Formula & Symmetry & Theory & Electron effective mass m$_{n}$* (density of states) [m₀] & Effective density of states in the conduction band at room temperature [cm⁻³] & ΔE to next CB (same spin) [eV] & Effective mass (holes) [m₀] & Hole DOS effective mass [m₀] & Valence-band effective DOS at room temperature [cm⁻³] \\
\hline
saltonseaite (K$_{3}$NaMnCl$_{6}$) & R$\bar{3}$c & r2SCAN+U+rVV10 & 24 & 2.9e+21 & 0.00 & 5.4 & 10 & 8.3e+20 \\